Formula  Space group  System  experiment  Method  Remark  Result
Sr$_5$YS$_6$  C2/m  -  -  r2SCAN+rVV10  -  bulk modulus K 61 GPa
ScZrAl  I4mm  -  -  DFT (r2SCAN)  -  V$_{zz}$ at the Sc nucleus -0.55 ×10²¹ V/m²; asymmetry parameter η of the Sc EFG tensor 0.00; magnitude of the Sc quadrupole coupling constant 2.94 MHz; highest pure quadrupole resonance frequency of scandium 0.629 MHz; V$_{zz}$ at the Zr nucleus 2.86 ×10²¹ V/m²; asymmetry parameter η of the Zr EFG tensor 0.00
C$_{28}$H$_{20}$Fe$_2$N$_4$O$_{20}$Sr  P$\bar{1}$  -  -  r2SCAN+rVV10  -  largest sphere-integrated spin magnetic moment 3.88 Bohr magnetons
amorphous SiO$_2$-Al$_2$O$_3$-Y$_2$O$_3$ (molar ratio 58.7:28.6:12.7)  -  -  -  hybrid DFT (HSE06)  a learned potential made the glass  calculated E$_g$ (with band tails) 5.49 eV
FeZrTe  F-43m  -  -  DFT (r2SCAN)  -  static relative permittivity 34.0
Cl  Cmce  -  -  r2SCAN+rVV10  -  splitting of the top two valence bands 0.00 eV
HgCd2O3  R-3m  Cd on Hg's site, in equilibrium with the phases into which the crystal would decompose  -  r2SCAN with HSE06 band edges  -  E$_f$(q = 0, E$_F$ = E$_{VBM}$) 1.06 eV
ZnNiSi2O6  C2/c  -  -  r2SCAN+U and HSE06  -  highest longitudinal-optic (LO) polar mode frequency 1129 cm^-1
La$_2$Te$_3$  Fddd  -  La2Te3 (I-43d): formation enthalpy = -784.9 kJ/mol  r2SCAN+rVV10  -  E$_f$ -1.79 eV atom⁻¹
La$_2$Au$_3$Al$_5$  Ibam  -  -  DFT (r2SCAN)  -  density of states at the Fermi level 0.44 per eV per atom
Sr2MgZn3In4  P-4m2  -  -  DFT (r2SCAN)  -  unscreened Drude plasma energy 5.40 eV; lowest bare plasma energy over all polarisations 4.88 eV; lowest-energy plasmon 11.15 eV; plasmonic FOM (−Re ε/Im ε) at 633 nm 0.17; absorptance averaged over the solar spectrum in the opaque limit 38 %; daylight transmittance of a 10 nm film 24 %
AgGaSnSe4  I-4  -  -  DFT (r2SCAN)  -  ordinary refractive index 2.740; n$_c$ 2.788
Li$_3$PaGe$_2$Se$_6$  C2/m  -  -  r2SCAN shifted to the HSE06 gap  -  static refractive index n(0) 2.98; electronic part of the relative permittivity (ε$_{el}$) 8.88; refractive index at 589 nm 3.46; long-wavelength birefringence 0.335; birefringence at 589 nm 0.565; optical absorption edge at 1 μm⁻¹ (direct transitions only) 2.16 eV
NH$_4$AgWS$_4$  I$\bar{4}$  -  -  r2SCAN and r2SCAN+rVV10  -  maximum clamped-ion Pockels coefficient 3.63 pm/V
rhombohedral YOF  R-3m  S on F's site  -  r2SCAN with HSE06 band edges  further charges may be stable  (+1/-1) defect level above the top of the valence band 2.40 eV; (+1/-1) defect level below the bottom of the conduction band 4.25 eV
Fr$_2$TlF$_4$  I4/mmm  -  -  DFT (r2SCAN)  -  number of electrons in occupied 6s states per Tl atom 1.3; mean energy of the filled thallium 6s states measured from the Fermi level -4.42 eV; number of electrons in occupied 6p states per Tl atom 0.6; mean energy of the filled thallium 6p states measured from the Fermi level -5.48 eV; number of electrons in occupied 2p states per F atom 5.7; mean energy of the filled fluorine 2p states measured from the Fermi level -4.11 eV
Sr$_2$Ni$_4$Ga$_3$Sn  P$\bar{4}$m2  -  -  DFT (r2SCAN)  -  CIELAB lightness 82; CIELAB a* 0.00; b* 10; C* value in CIELAB color space 10
BaIr$_2$Si$_9$  C2/c  (010) face, top layer half a layer of Si, then Ba, from the bulk band edges  -  DFT (r2SCAN)  -  valence band maximum below the vacuum level 4.68 eV
Ti$_2$PtNiCu$_2$Al$_2$  P$\bar{4}$m2  -  -  hybrid DFT (HSE06)  doubtful: the average over energy may be far from the value at the Fermi level itself, and can even change the other way  near-Fermi-level density of states (DOS, window half-width ≈ 0.2 eV) 0.290 states/eV per atom
Ti$_4$ZnN$_2$  Cmcm  -  -  DFT (r2SCAN)  -  modulus of rigidity 124 GPa; Young modulus 307 GPa
Cs$_2$CoSiO$_4$  Cmc2$_1$  at 300 K  -  r2SCAN+U  -  lattice thermal conductivity 1.3 W/mK; lattice thermal conductivity κ$_{pure}$ of isotopically pure material 1.3 W/mK; phonon thermal conductivity for a grain size of 100 nm 1.1 W/mK; lattice contribution to the thermal diffusivity 0.73 mm²/s; constant-volume volumetric heat capacity ρc_v 1.74 MJ/(m³ K); anharmonic linewidth/frequency (heat-capacity-weighted, %) 3.9
chalcopyrite BeSiN$_2$  -  at 300 K  -  DFT (r2SCAN)  -  κ$_{ph}$ ∥ a 170 W/mK; lattice contribution to the b-axis thermal conductivity 170 W/mK; lattice thermal conductivity κ$_l$ in the c direction 200 W/mK
Y$_3$ZrIr$_8$  R3m  -  -  DFT (r2SCAN)  -  bulk modulus K 226 GPa
orthorhombic YMn2B6  Immm  double counting: fixed, kelvin: 600  -  r2SCAN+DMFT at 600 K with a fixed double counting  -  magnetic-ion share of the DMFT DOS at the gap edge where that share is smaller (0 if gapless or if a wide band sets the gap) 0.00 %
NiCu$_2$Au$_2$  C2/m  -  -  DFT (r2SCAN)  -  E$_f$ 0.03 eV atom⁻¹
Ga$_3$N$_2$  P3m1  -  -  DFT (r2SCAN)  -  average volume per atom 12.9 Å³/atom
LaBeThN$_3$  P2$_1$/m  -  -  DFT (r2SCAN)  -  magnitude of the Be quadrupole coupling constant 0.876 MHz; highest pure quadrupole resonance frequency of beryllium 0.440 MHz; V$_{zz}$ at the Th nucleus -61.5 ×10²¹ V/m²; asymmetry parameter η of the Th EFG tensor 0.59; magnitude of the Th quadrupole coupling constant 4624 MHz; highest pure quadrupole resonance frequency of thorium 1310 MHz
ZrS$_3$  P2$_1$/m  +1% uniaxial strain along [100]  -  GFN1-xTB (tight binding)  doubtful: it relaxed to a cell whose proportions differ from the given one's by over 8%  ΔE vs. the undeformed cell 0.554 meV per atom; longitudinal stress in uniaxial tension (+) or compression (−) 0.911 GPa
NdOCl  P4/nmm  F on O's site  -  r2SCAN with HSE06 band edges  -  emission FWHM at room temperature for hole capture in charge state 0 0.50 eV
trigonal NaLaAl4Si4  P-3m1  -  -  DFT (PBEsol)  -  bulk modulus K 53 GPa
Ag$_2$CdGeTe$_3$Se  Cm  Cr atom occupying a Ge lattice site  -  r2SCAN+rVV10 with HSE06 band edges  further charges may be stable  (0/-1) defect level above the top of the valence band 0.58 eV; (0/-1) defect level below the bottom of the conduction band 0.06 eV
ordered Mg$_{0.5}$Hg$_{0.5}$S  R3m  -  -  HSE12  -  calculated lowest direct bandgap 2.018 eV